DFT results

Compound & Symmetry & Theory & Result \\
\hline
RhPd3Zn4 & No. 47 & r2SCAN & shear modulus 64.8 GPa; Young's modulus 172 GPa; Poisson ratio 0.33; density 10.3 g/cm³; hydrostatic bulk modulus 170 GPa; universal anisotropy index 1.1 \\
Ti6InBi & No. 38 & r2SCAN & shear modulus 41 GPa; Young's modulus 107 GPa \\
Sc7Si2Te2 & No. 44 & r2SCAN & shear modulus 43 GPa; Young's modulus 109 GPa \\
Sc5GeTe5 & No. 12 & r2SCAN+rVV10 & shear modulus 40 GPa; Young's modulus 99 GPa \\